Simulation summary

1. NiPtSi₂ [No. 11], temp. 300 K: r2SCAN median free path (heat carriers) 49 nm, median speed (heat carriers) 2.6 km/s, median lifetime (heat carriers) 16 ps
2. In₂Al₄AsSb₅ [No. 156], cell parameters taken from Ga₂Al₄AsSb₅: PBEsol lowest optical phonon at the zone centre (negative if imaginary) 21.54 cm⁻¹